Task: estimate the LAK result for γ-MoC.
Answer: unit cell volume 21.18 Å³ and number of formula units Z 1

Q: What does PET-OMat-S (machine-learned potential) give for tetragonal LaCu₄ (space group I4/mmm, #139)?
A: The cell volume V is 170.1 Å³ and the number of atoms in the cell is 10.

Q: What does LDA give for VSn2I6 (space group C2/m)?
A: The cell volume is 647.7 Å³ and the number of formula units Z is 2.

Task: estimate the r2SCAN+SOC result for orthorhombic TaNb₃Mo₄ (space group Pmmm, #47).
Answer: unit cell volume (8 atoms) 133.3 Å³ and volume per atom 16.67 Å³

Task: estimate the r²SCAN result for monoclinic YSc₂Hf₃C₃N₃ (space group Cm, #8).
Answer: unit cell volume (24 atoms) 302.2 Å³ and volume per atom 12.59 Å³

Task: estimate the MACE-MPA-0 (machine-learned potential) result for oP10-CrB₄.
Answer: unit cell volume 74.70 Å³ and number of atoms in the cell 10

Task: estimate the HSE06+D3(BJ) result for La4AsPBr4 (space group C2/m).
Answer: volume of the unit cell 606.9 Å³ and number of formula units Z 2

Q: What does GGA-PBEsol give for tetragonal InAl₃As₄ (space group I4/mmm, #139)?
A: The unit-cell volume (16 atoms) is 310.1 Å³.

Task: estimate the LDA result for Cu2ZnSnSe4 (space group I-42m).
Answer: unit cell volume 350.3 Å³ and number of atoms in the cell 16

Q: What does r2SCAN+rVV10 give for monoclinic KSnI₂Br (space group P2₁/m, #11)?
A: The cell volume is 411.3 Å³ and the number of formula units Z is 2.

Task: estimate the r2SCAN+rVV10 result for B1 MnO.
Answer: volume of the unit cell (Z = 4) 85.12 Å³

Q: What does GGA-PBEsol give for orthorhombic Fe₂Pt₃ (space group Fdd2, #43)?
A: The volume of the conventional unit cell (40 atoms) is 560.5 Å³.